Calculations on MnP-type NiSi (+1% uniaxial deformation along [100]) with r2SCAN yield a d_max from Ni to its first coordination shell of 2.683 angstrom and an average transverse strain of -0.313 %.